Calculated properties

Compound & Symmetry & Theory & Remark & Result \\
\hline
BeZnTe2 & I-42d & PET-MAD-S 1.6+D3(BJ) (machine-learned potential) & - & cell volume 399.1 Å³; number of atoms in the cell 16; volume per atom 24.94 Å³ \\
Ir4ZnGa3 & P4/mmm & SCAN & - & cell volume 106.5 Å³; number of formula units Z 1 \\
AlB3P4 & Imm2 & PET-OMat-S+D3(BJ) (machine-learned potential) & - & cell volume 280.5 Å³; number of atoms in the cell 16 \\
AgMnTeO6 & C2 & r2SCAN+U & - & cell volume 213.7 Å³; number of atoms in the cell 18 \\
WPt3Ni & C2/c & EAM (force field) & doubtful: it relaxed to a cell whose proportions differ from the given one's by over 8% & cell volume (20 atoms) 292.2 Å³ \\
Zn$_{6}$PAs$_{3}$ & R$\bar{3}$m, no. 166 & SevenNet-0 (machine-learned potential) & - & cell volume (hexagonal axes) 615.2 Å³; number of formula units Z 3; volume per atom 20.51 Å³ \\
WSiC$_{2}$ & P3m1, no. 156 & GGA-PBEsol & - & cell volume (Z = 4) 183.1 Å³ \\
Co2PaUO8 & I-4m2 & r2SCAN+U & - & cell volume (24 atoms) 315.4 Å³ \\